Calculated properties

Calculations on Hf2Se8VZr in #12 with BEEF-vdW yield a near-Fermi-level density of states (DOS, window half-width ≈ 0.4 eV) of 0.375 states/eV per atom, a spin polarisation near the Fermi level of 69.17 % and a max. atomic spin moment ms of 1.319 μ_B.

With BEEF-vdW, we obtain for V4C2PS in P-6m2 a near-Fermi-level density of states (DOS, window half-width ≈ 0.4 eV) of 0.644 states/eV per atom.